Simulation summary

| formula | space group | functional | result |
|---|---|---|---|
| La4RuGa3 | Pmm2 | r²SCAN | Bader volume averaged over La sites 25.8 Å³; Bader volume averaged over Ru sites 26.5 Å³; Bader volume averaged over Ga sites 27.6 Å³ |
| Sn₃Se₂S₂ | C2/m, No. 12 | r2SCAN+rVV10 | Bader volume averaged over Sn sites 24.7 Å³; Bader volume averaged over Se sites 32.9 Å³; Bader volume averaged over S sites 25.8 Å³ |
| SrRh2P2 | I4/mmm | r²SCAN | Bader volume averaged over Sr sites 18.7 Å³; Bader volume averaged over Rh sites 16.9 Å³; Bader volume averaged over P sites 19.9 Å³ |
| MgCdIn₄S₈ | R3m, No. 160 | r²SCAN | Bader volume averaged over Mg sites 5.7 Å³; Bader volume averaged over Cd sites 20.6 Å³; Bader volume averaged over In sites 16.3 Å³; Bader volume averaged over S sites 28.4 Å³ |
| LaMgRu | P6̄2m, No. 189 | r²SCAN | Bader volume averaged over La sites 23.2 Å³; Bader volume averaged over Mg sites 7.4 Å³; Bader volume averaged over Ru sites 35.4 Å³ |
| CrPaOsO₆ | P3̄1c, No. 163 | r2SCAN+U | Bader volume averaged over Cr sites 7.8 Å³; Bader volume averaged over Pa sites 15.5 Å³; Bader volume averaged over Os sites 12.1 Å³; Bader volume averaged over O sites 11.5 Å³ |
| Na₇Al₃O₈ | P1̄, No. 2 | r²SCAN | Bader volume averaged over Na sites 8.9 Å³; Bader volume averaged over Al sites 3.6 Å³; Bader volume averaged over O sites 19.5 Å³ |
| CaCl2·4H2O | P21/c | r2SCAN+rVV10 | Bader volume averaged over Ca sites 12.3 Å³; Bader volume averaged over O sites 20.1 Å³; Bader volume averaged over H sites 2.2 Å³; Bader volume averaged over Cl sites 35.0 Å³ |
| Hf₄AuC₂Sb | P6̄m2, No. 187 | r²SCAN | Bader volume averaged over Hf sites 13.2 Å³; Bader volume averaged over Au sites 26.2 Å³; Bader volume averaged over C sites 14.3 Å³; Bader volume averaged over Sb sites 26.9 Å³ |
| ScTa2Co9 | R-3m | r²SCAN | Bader volume averaged over Sc sites 10.5 Å³; Bader volume averaged over Ta sites 14.8 Å³; Bader volume averaged over Co sites 12.6 Å³ |
| yttrium hexacyanocobaltate(III) (YCo(CN)₆) | P6₃/mmc, No. 194 | r²SCAN | Bader volume averaged over Y sites 13.9 Å³; Bader volume averaged over Co sites 7.7 Å³; Bader volume averaged over C sites 10.4 Å³; Bader volume averaged over N sites 21.8 Å³ |
| Sr₃Ir₈B₆ | Fmmm, No. 69 | r²SCAN | Bader volume averaged over Sr sites 15.8 Å³; Bader volume averaged over Ir sites 18.4 Å³; Bader volume averaged over B sites 7.7 Å³ |
| YMgAlSe4 | Imma | r2SCAN+rVV10 | Bader volume averaged over Y sites 14.7 Å³; Bader volume averaged over Mg sites 6.1 Å³; Bader volume averaged over Al sites 6.7 Å³; Bader volume averaged over Se sites 36.2 Å³ |
| Co4Ga | I4/m | r²SCAN | Bader volume averaged over Co sites 11.3 Å³; Bader volume averaged over Ga sites 11.8 Å³ |
| La₂Mn₂O₃Se₂ | I4/mmm, No. 139 | r²SCAN | Bader volume averaged over La sites 19.7 Å³; Bader volume averaged over Mn sites 11.1 Å³; Bader volume averaged over O sites 13.3 Å³; Bader volume averaged over Se sites 30.1 Å³ |
| Pd₄Au₃Sb₂ | C2/m, No. 12 | r²SCAN | Bader volume averaged over Pd sites 16.3 Å³; Bader volume averaged over Au sites 18.4 Å³; Bader volume averaged over Sb sites 18.1 Å³ |
| YZn₃Sb₃ | P6₃/mmc, No. 194 | r2SCAN+rVV10 | Bader volume averaged over Y sites 17.1 Å³; Bader volume averaged over Zn sites 18.1 Å³; Bader volume averaged over Sb sites 36.5 Å³ |
| Y₂MnIr₃Si₄ | P4̄m2, No. 115 | r²SCAN | Bader volume averaged over Y sites 14.5 Å³; Bader volume averaged over Mn sites 12.7 Å³; Bader volume averaged over Ir sites 25.2 Å³; Bader volume averaged over Si sites 12.4 Å³ |
| Hf₃P | P4₂/n, No. 86 | r²SCAN | Bader volume averaged over Hf sites 17.9 Å³; Bader volume averaged over P sites 21.7 Å³ |
| HgGeTeO₆ | P312, No. 149 | r²SCAN | Bader volume averaged over Hg sites 18.0 Å³; Bader volume averaged over Ge sites 6.1 Å³; Bader volume averaged over Te sites 8.6 Å³; Bader volume averaged over O sites 13.1 Å³ |
| Ti₂IrAl₃ | P6₃/mmc, No. 194 | r²SCAN | Bader volume averaged over Ti sites 12.1 Å³; Bader volume averaged over Ir sites 34.5 Å³; Bader volume averaged over Al sites 9.9 Å³ |
| Sc₄MgCo | F4̄3m, No. 216 | r²SCAN | Bader volume averaged over Sc sites 16.7 Å³; Bader volume averaged over Mg sites 23.8 Å³; Bader volume averaged over Co sites 32.7 Å³ |
| HgFe2Cl8 | C2/m | r2SCAN+U+rVV10 | Bader volume averaged over Hg sites 19.9 Å³; Bader volume averaged over Fe sites 11.2 Å³; Bader volume averaged over Cl sites 31.2 Å³ |
| MgPt₂Ge | Cmcm, No. 63 | r²SCAN | Bader volume averaged over Mg sites 5.5 Å³; Bader volume averaged over Pt sites 22.6 Å³; Bader volume averaged over Ge sites 13.8 Å³ |